## Hf3Pd12Ga (P4/mmm)
r2SCAN results
density of states at the Fermi level: 0.13 per eV per atom

## CuPt2Ba3 (Pnma, #62)
r2SCAN results
density of states at the Fermi level: 0.58 per eV per atom

## CoPd2Pt5 (I4/mmm)
r2SCAN results
density of states at the Fermi level: 1.06 per eV per atom

## Cu3PtPd12 (P4/mmm, #123)
r2SCAN results
density of states at the Fermi level: 1.15 per eV per atom

## InPd6Mg (P-6m2, #187)
r2SCAN results
density of states at the Fermi level: 0.85 per eV per atom

## MoNbZr (I4mm, #107)
r2SCAN results
density of states at the Fermi level: 1.18 per eV per atom

## InNi4Se8 (F-43m, #216)
r2SCAN results
density of states at the Fermi level: 0.28 per eV per atom

## Sc2Se (C2/m, #12)
r2SCAN results
density of states at the Fermi level: 0.66 per eV per atom

## FeWV2 (Pmma, #51)
r2SCAN results
density of states at the Fermi level: 0.69 per eV per atom

## InPt7 (Fm-3m, #225)
r2SCAN results
density of states at the Fermi level: 1.21 per eV per atom

## NiSr4Sb3O12 (Im-3m, #229)
r2SCAN+U results
density of states at the Fermi level: 0.11 per eV per atom

## Zn2Ir2Co2TaHf (P-4m2, #115)
r2SCAN results
density of states at the Fermi level: 0.27 per eV per atom

## Am3SbO3 (C2/m, #12)
r2SCAN results
density of states at the Fermi level: 0.65 per eV per atom

## GaScCa (P4/nmm, #129)
r2SCAN results
density of states at the Fermi level: 0.14 per eV per atom

## BaCa3Au2 (C2/m)
r2SCAN results
density of states at the Fermi level: 0.71 per eV per atom

## Y3ThP4 (Cmmm)
r2SCAN results
density of states at the Fermi level: 0.21 per eV per atom